formula & space group & method & result \\
\hline
Hf2AgCuK2Se6 & Amm2 & r²SCAN & unit cell volume 592.6 Å³; number of formula units Z 2 \\
MgHfPd2 & Fm-3m & HSE & cell volume V 273.4 Å³; number of atoms in the cell 16; volume per atom 17.09 Å³ \\
NiCo3Fe4 & Im-3m & DFT-LDA & unit-cell volume (16 atoms) 170.5 Å³ \\
ordered NiGe0.25Si0.75 & R3 & GGA-PBEsol & volume of the unit cell (hexagonal axes, 24 atoms) 277.0 Å³ \\
Al3As2P & Cmc2_1 & PET-OMat-S (machine-learned potential) & conventional cell volume (Z = 4) 542.0 Å³ \\
Ni2Pd3PtFe2 & Pmmm & PET-OMat-S (machine-learned potential) & unit-cell volume 108.4 Å³; number of atoms in the cell 8 \\
CdGeN2 & R-3m & AM05 & unit cell volume (hexagonal axes, 12 atoms) 194.4 Å³ \\
NbSi2 & P21/m & GGA-PBEsol & conventional cell volume (6 atoms) 88.44 Å³ \\
Te4SbAs3I4 & Cm & r²SCAN+D3(BJ) & unit cell volume (24 atoms) 822.3 Å³ \\
Al4InP4Sb & Imm2 & SevenNet-l3i5 (machine-learned potential) & volume of the conventional unit cell (20 atoms) 470.9 Å³ \\
Sn4Be9Te13 & P3m1 & r²SCAN+rVV10 & unit cell volume 670.3 Å³; number of atoms in the cell 26 \\
AuCs2I & P4/mmm & r²SCAN & cell volume V (Z = 1) 177.5 Å³ \\
In2BNSb2 & Cm & PET-OMat-S (machine-learned potential) & cell volume (Z = 2) 270.0 Å³ \\
Ag2Al & I4/mmm & r²SCAN & cell volume V 98.06 Å³; number of atoms in the cell 6 \\
MoSn2CsF8 & P-1 & r²SCAN+U & unit cell volume 229.6 Å³; number of formula units Z 1 \\
B2 GaRu & Pm-3m & PET-OMAD-S (machine-learned potential) & unit cell volume 26.68 Å³; number of formula units Z 1 \\
C8H10N2OS & P-1 & r²SCAN+rVV10 & cell volume V 419.3 Å³; number of formula units Z 2 \\
PbAt4O12 & P-1 & r²SCAN & conventional cell volume 269.6 Å³; number of atoms in the cell 17 \\
SnSi2Ge3 & Pmn2_1 & GGA-PBE & unit cell volume 292.5 Å³; number of formula units Z 2; volume per atom 24.38 Å³ \\
AgLa4O7 & C2/m & r²SCAN & unit cell volume (Z = 2) 378.7 Å³; volume per atom 15.78 Å³ \\
AlFe5Mn2 & P4/mmm & r²SCAN & unit-cell volume (Z = 1) 97.44 Å³ \\
Bi2Ta4Zr2Na & I4/mmm & r²SCAN & unit cell volume (18 atoms) 404.6 Å³; volume per atom 22.48 Å³ \\
Sc2SbSe & R3m & r²SCAN & volume of the conventional unit cell (hexagonal axes, 12 atoms) 280.1 Å³; volume per atom 23.34 Å³ \\
Hg3Al & I4/mmm & GGA-PBEsol & cell volume V 174.9 Å³; number of atoms in the cell 8; volume per atom 21.86 Å³ \\
CrV3Zr4Ge4 & C2/m & GGA-PBEsol & conventional cell volume 390.5 Å³; number of atoms in the cell 24 \\
FeNiCuKrS4 & P-3 & r²SCAN+rVV10 & volume of the conventional unit cell (Z = 10) 1630 Å³ \\
Bi2CN2O2 & P-3m1 & GGA-PBEsol & unit cell volume 108.3 Å³; number of formula units Z 1 \\
Mg4S2SeTe & P3m1 & MACE-MPA-0 (machine-learned potential) & unit cell volume 215.4 Å³; number of formula units Z 1; volume per atom 26.92 Å³ \\
IrB2 & Pmmn & r²SCAN & unit cell volume 57.49 Å³; number of formula units Z 2 \\
chalcopyrite CdSiAs2 & - & optB88-vdW & unit-cell volume (Z = 4) 401.6 Å³; volume per atom 25.10 Å³ \\
Sc15AuGe8Se32 & C2/m & r²SCAN+rVV10 & unit cell volume (112 atoms) 2827 Å³ \\
PdH & Fm-3m & GGA-PBEsol & volume of the conventional unit cell 67.52 Å³; number of formula units Z 4; volume per atom 8.440 Å³ \\